At the PET-OMAD-S+D3(BJ) (machine-learned potential) level, a 2D form of trigonal Ga1 In1 S1 Se1 in No. 156 (2L) shows a cleavage energy of 0.4 J/m^2. According to rev-vdW-DF2, a 2D form of 2H-WTe2 in No. 194 (1 ML) has a cleavage energy of 0.4 J/m^2. According to DFT-LDA, a 2D form of monoclinic Hf1 S4 V1 in No. 10 (1 ML) (remark: doubtful) has a cleavage energy of 0.3 J/m^2. According to revPBE+D3(BJ), a sheet of 2H-SnS2 in P-3m1 (1 layer) has a cleavage energy of 0.6 J/m^2. According to r2SCAN+D3(BJ), a 2D form of 3R-MoSSe (1 ML) has a cleavage energy of 0.5 J/m^2. At the PBE+D3(BJ) level, a 2D form of monoclinic Mo1 Re1 S4 in No. 6 (2L) shows a cleavage energy of 0.6 J/m^2. According to PBE+D3(BJ), a 2D form of rhombohedral MoS2 (1 ML) has a cleavage energy of 0.5 J/m^2. According to PBE+D3(BJ), a 2D form of monoclinic Hf1 Se2 Te2 Zr1 in No. 6 (3L) has a cleavage energy of 0.5 J/m^2. At the DFT-LDA level, a 2D form of alpha-GeS (1 ML) shows a cleavage energy of 0.6 J/m^2. At the PBEsol+D3(BJ) level, a 2D form of CdI2-type MgBr2 (4L) shows a cleavage energy of 0.4 J/m^2. According to PBE+D3(BJ), a 2D form of orthorhombic Sb2 Te3 in No. 62 (1 ML) has a cleavage energy of 0.5 J/m^2. According to PBE+D3(BJ), a sheet of InTe in R3m (3 layers) has a cleavage energy of 0.3 J/m^2.